First-principles data

compound & symmetry & theory & conventional cell volume [Å³] & number of atoms in the cell \\
\hline
Au1 Cu1 Ga2 Ta8 & P422, No. 89 & r²SCAN & 203.4 & 12 \\